According to PBEsol, harmonic, thorium monosulphide (space group Fm-3m) (element: Th) has a 1D u_rms (Th, 298 K, PBEsol) of 0.073 Å.